Cr2P (dichromium phosphide) in Pnma, orthorhombic | r²SCAN | volume of the conventional unit cell (Z = 4) 153.5 Å³
BaSeO3 in P21/m | vdW-DF2 | volume of the conventional unit cell 191.4 Å³ | number of formula units Z 2 | volume per atom 19.14 Å³
Ca4NiO6 in R-3c, rhombohedral | r²SCAN | volume of the conventional unit cell (hexagonal axes) 793.3 Å³ | number of atoms in the cell 66
Mn24Si8O32ClF15 in P1, triclinic | r2SCAN+U | volume of the conventional unit cell (Z = 1) 976.0 Å³
SnBi4Se7 in P-3m1, trigonal | r2SCAN+rVV10 | volume of the conventional unit cell (Z = 1) 343.7 Å³
Na6AsPSe8 in P-4, tetragonal | GGA-PBEsol | volume of the conventional unit cell (16 atoms) 383.6 Å³ | volume per atom 23.98 Å³
Ca2TiSnO6 in Fm-3m, cubic | GGA-PBEsol | volume of the conventional unit cell 486.5 Å³ | number of formula units Z 4
CuMnV2Se7 in C2 | PET-OMat-S (machine-learned potential) | volume of the conventional unit cell (Z = 2) 525.9 Å³ | volume per atom 23.90 Å³
In2AlN3 in Cmc2_1, orthorhombic | r2SCANh | volume of the conventional unit cell 323.3 Å³ | number of formula units Z 4
BaIrPtS4O2 in C2 | GGA-PBEsol | volume of the conventional unit cell 360.7 Å³ | number of atoms in the cell 18
Tl2AgGaF6 in R-3, rhombohedral | r2SCAN+rVV10 | volume of the conventional unit cell (hexagonal axes, Z = 3) 464.7 Å³ | volume per atom 15.49 Å³
Cu3Al5 in C2/m, monoclinic | PET-OMat-S (machine-learned potential) | volume of the conventional unit cell 228.6 Å³ | number of atoms in the cell 16 | volume per atom 14.29 Å³